HgBaCsF6 (Imma, orthorhombic) | r2SCAN | sizes of spin moments (with spin-orbit coupling, Hg): 0.32 μB